Q: What does r2SCAN meta-GGA give for YTa6Sn6 (P6/mmm)?
A: The shear modulus G is 89.4 GPa, the Young modulus is 221 GPa, the Poisson's ratio (μ) is 0.23, the density ρ is 11.4 g/cm^3, the bulk modulus B is 138 GPa and the AU is 0.06.

Q: What does r2SCAN+rVV10 give for LaRhZr (P4/nmm, No. 129)?
A: The shear modulus G is 21 GPa and the Young modulus is 59 GPa.

Task: estimate the r2SCAN meta-GGA result for AlCo2Fe2GaV2 (P-4m2, No. 115).
Answer: shear modulus G 117 GPa, Young modulus 290 GPa, Poisson's ratio (μ) 0.23, density ρ 7.52 g/cm^3, bulk modulus B 182 GPa and AU 0.27

Q: What does r2SCAN meta-GGA give for Ca2Zn2Al (Immm)?
A: The shear modulus G is 33.7 GPa, the Young modulus is 81.9 GPa, the Poisson's ratio (μ) is 0.22, the density ρ is 3.46 g/cm^3, the bulk modulus B is 47.7 GPa and the AU is 0.65.

Q: What does r2SCAN meta-GGA give for F6HgZr (Fm-3m, No. 225)?
A: The shear modulus G is 14.2 GPa, the Young modulus is 39.9 GPa, the Poisson's ratio (μ) is 0.41, the density ρ is 4.23 g/cm^3, the bulk modulus B is 71.0 GPa and the AU is 11.

Q: What does r2SCAN meta-GGA give for Ba7Ta3O15 (P1)?
A: The shear modulus G is 31.3 GPa, the Young modulus is 83.2 GPa, the Poisson's ratio (μ) is 0.33, the density ρ is 6.97 g/cm^3, the bulk modulus B is 81.8 GPa and the AU is 0.51.

Task: estimate the r2SCAN meta-GGA result for YScRuIr (F-43m).
Answer: shear modulus G 66.1 GPa, Young modulus 172 GPa, Poisson's ratio (μ) 0.30, density ρ 9.85 g/cm^3, bulk modulus B 147 GPa and AU 0.10

Task: estimate the r2SCAN meta-GGA result for Al3HfIr2NiSc2 (Amm2, No. 38).
Answer: shear modulus G 42.0 GPa, Young modulus 115 GPa, Poisson's ratio (μ) 0.37, density ρ 8.86 g/cm^3, bulk modulus B 146 GPa and AU 3.0

Q: What does r2SCAN meta-GGA give for Cu3Nd4Sb8 (P-42m, No. 111)?
A: The shear modulus G is 34 GPa and the Young modulus is 87 GPa.

Q: What does r2SCAN+U give for FeO4Ru (I41md, No. 109)?
A: The shear modulus G is 89.2 GPa, the Young modulus is 235 GPa, the Poisson's ratio (μ) is 0.32, the density ρ is 5.81 g/cm^3, the bulk modulus B is 212 GPa and the AU is 3.0.

Q: What does r2SCAN meta-GGA give for Ge4Mg7Sr3 (C2/m, No. 12)?
A: The shear modulus G is 35.9 GPa, the Young modulus is 85.1 GPa, the Poisson's ratio (μ) is 0.19, the density ρ is 3.55 g/cm^3, the bulk modulus B is 44.9 GPa and the AU is 0.24.

Task: estimate the r2SCAN meta-GGA result for W3PdB3 (Cmcm).
Answer: shear modulus G 171 GPa, Young modulus 436 GPa, Poisson's ratio (μ) 0.27, density ρ 14.8 g/cm^3, bulk modulus B 322 GPa and AU 0.40

Q: What does r2SCAN meta-GGA give for HfZr5 (P6/mmm, No. 191)?
A: The shear modulus G is 55.2 GPa, the Young modulus is 140 GPa, the Poisson's ratio (μ) is 0.27, the density ρ is 7.67 g/cm^3, the bulk modulus B is 100 GPa and the AU is 0.28.

Q: What does r2SCAN meta-GGA give for BBe6C2 (Immm, No. 71)?
A: The shear modulus G is 196 GPa and the Young modulus is 434 GPa.

Q: What does r2SCAN meta-GGA give for YMgPt6 (P4/mmm)?
A: The shear modulus G is 75.8 GPa, the Young modulus is 201 GPa, the Poisson's ratio (μ) is 0.33, the density ρ is 16.5 g/cm^3, the bulk modulus B is 195 GPa and the AU is 0.32.

Q: What does r2SCAN meta-GGA give for AlHo2Si2 (Immm, No. 71)?
A: The shear modulus G is 66.1 GPa, the Young modulus is 161 GPa, the Poisson's ratio (μ) is 0.22, the density ρ is 6.90 g/cm^3, the bulk modulus B is 95.7 GPa and the AU is 0.25.

Q: What does r2SCAN+U+rVV10 give for O1-CoO2?
A: The shear modulus G is 44 GPa and the Young modulus is 111 GPa.

Task: estimate the r2SCAN meta-GGA result for Fe3Ir (P4/mmm).
Answer: shear modulus G 98.9 GPa, Young modulus 258 GPa, Poisson's ratio (μ) 0.30, density ρ 11.8 g/cm^3, bulk modulus B 218 GPa and AU 0.40

Task: estimate the r2SCAN meta-GGA result for Ag4CaP2 (R-3m, No. 166).
Answer: shear modulus G 23.0 GPa, Young modulus 62.7 GPa, Poisson's ratio (μ) 0.36, density ρ 6.73 g/cm^3, bulk modulus B 73.5 GPa and AU 2.3

Q: What does r2SCAN+U give for AgCeO12P4 (P21/c, No. 14)?
A: The shear modulus G is 29.5 GPa, the Young modulus is 74.2 GPa, the Poisson's ratio (μ) is 0.26, the density ρ is 3.87 g/cm^3, the bulk modulus B is 49.6 GPa and the AU is 0.36.

Task: estimate the r2SCAN meta-GGA result for CdO3Se (Pnma, No. 62).
Answer: shear modulus G 32.2 GPa, Young modulus 85.7 GPa, Poisson's ratio (μ) 0.33, density ρ 5.84 g/cm^3, bulk modulus B 82.3 GPa and AU 0.60

Task: estimate the r2SCAN meta-GGA result for Fe2V5 (C2/m, No. 12).
Answer: shear modulus G 71.3 GPa, Young modulus 181 GPa, Poisson's ratio (μ) 0.27, density ρ 6.85 g/cm^3, bulk modulus B 132 GPa and AU 0.56

Task: estimate the r2SCAN meta-GGA result for Ge2Mg7Pt (P3m1, No. 156).
Answer: shear modulus G 35.2 GPa, Young modulus 88.6 GPa, Poisson's ratio (μ) 0.26, density ρ 4.18 g/cm^3, bulk modulus B 60.9 GPa and AU 0.53

Q: What does r2SCAN meta-GGA give for Ag2La8Pt (C2/m, No. 12)?
A: The shear modulus G is 14.3 GPa, the Young modulus is 38.2 GPa, the Poisson's ratio (μ) is 0.34, the density ρ is 7.36 g/cm^3, the bulk modulus B is 39.3 GPa and the AU is 0.71.

Task: estimate the r2SCAN meta-GGA result for LaIrGe (I41md).
Answer: shear modulus G 27.9 GPa, Young modulus 77.4 GPa, Poisson's ratio (μ) 0.39, density ρ 9.85 g/cm^3, bulk modulus B 112 GPa and AU 0.62

Q: What does r2SCAN meta-GGA give for ordered ScSe0.8S0.2 (R-3m, No. 166)?
A: The shear modulus G is 47 GPa and the Young modulus is 121 GPa.

Q: What does r2SCAN meta-GGA give for Cu3GeMg2 (P63/mmc, No. 194)?
A: The shear modulus G is 63.3 GPa, the Young modulus is 158 GPa, the Poisson's ratio (μ) is 0.25, the density ρ is 5.96 g/cm^3, the bulk modulus B is 104 GPa and the AU is 0.06.

Q: What does r2SCAN+rVV10 give for Ag2CuSiTe4 (I-4, No. 82)?
A: The shear modulus G is 11.1 GPa, the Young modulus is 31.3 GPa, the Poisson's ratio (μ) is 0.40, the density ρ is 6.01 g/cm^3, the bulk modulus B is 54.1 GPa and the AU is 1.6.

Q: What does r2SCAN+rVV10 give for Sc3Te4 (C2/m, No. 12)?
A: The shear modulus G is 30.1 GPa, the Young modulus is 75.2 GPa, the Poisson's ratio (μ) is 0.25, the density ρ is 5.37 g/cm^3, the bulk modulus B is 49.7 GPa and the AU is 0.27.

Task: estimate the r2SCAN meta-GGA result for Hf2V2C3 (C2/m).
Answer: shear modulus G 152 GPa and Young modulus 370 GPa

Task: estimate the r2SCAN meta-GGA result for ordered SrMg0.5Zn3.5 (P-4m2, No. 115).
Answer: shear modulus G 22.9 GPa, Young modulus 59.8 GPa, Poisson's ratio (μ) 0.30, density ρ 5.22 g/cm^3, bulk modulus B 50.6 GPa and AU 0.44

Task: estimate the r2SCAN+rVV10 result for AgF2 (Cmce, No. 64).
Answer: shear modulus G 23.3 GPa, Young modulus 62.3 GPa, Poisson's ratio (μ) 0.34, density ρ 5.95 g/cm^3, bulk modulus B 60.0 GPa and AU 2.3
Experimentally, AgF2 (Pbca) has a density of 5.942 g/cm³ (293 K).